Computed values

NiB in Cmcm, +2% biaxial strain in the (001) plane by DFT (PBEsol) => lowest optical phonon at the zone centre (negative if imaginary) 200.6 cm⁻¹, electron-phonon coupling constant λ 0.232, electrons' mean free path at 300 K 11.07 nm
MgZrNiCd in F-43m by r2SCAN+rVV10 => calculated band gap 0.00 eV
Mg3BaS4 in Pm-3m, cubic by DFT (PBEsol) (remark: doubtful: the cell and its end members may not have kept one structure) => energy of mixing from MgS and BaS in the Fm-3m structure 334.2 meV/atom
NbTaC in P3m1, trigonal by WC => density of states within about 0.2 eV of the Fermi level 0.300 states/eV per atom, mean Fermi velocity 3.504 10⁵ m/s
La5Cu4As4O4Cl2 in I4/mmm by r2SCAN meta-GGA => volume 18.6 Å³ per atom
double perovskite InAgCs2Br6 in Fm-3m, cubic by WC => shear modulus (Hill average) 11.56 GPa, Young's modulus (Hill average) 30.61 GPa, elastic constant C11 51.06 GPa, elastic constant C12 18.03 GPa, elastic constant C44 9.07 GPa, Poisson's ratio (Hill average) 0.324
ε-FeSi-type NiSi by PBEsol, fully quasi-harmonic => mean linear thermal expansion at 300 K in the full quasi-harmonic approximation by PBEsol 13.7 10⁻⁶/K [experiment: NiSi (Pnma): linear thermal expansion coefficient = 12 10⁻⁶/K (approximate average for polycrystalline thin film)]
ScHgCsI6 in P2/m, monoclinic by r2SCAN meta-GGA => hole mass in the heaviest direction 9.64 mₑ, density-of-states mass of the holes 1.87 mₑ, holes' distance to the next band at their edge 0.21 eV, holes' least distance to the next band, among the states near their edge 0.00 eV